Simulation summary

monoclinic BaCs2I4 (space group No. 12) by r²SCAN+rVV10 -> V_zz at the Cs nucleus 2.55 ×10²¹ V/m², Cs-site field-gradient asymmetry parameter 0.16, Cs quadrupolar coupling constant C_Q (absolute value) 0.212 MHz, frequency of the uppermost Cs NQR line 0.045 MHz, V_zz at the Ba nucleus 4.92 ×10²¹ V/m², Ba-site field-gradient asymmetry parameter 0.11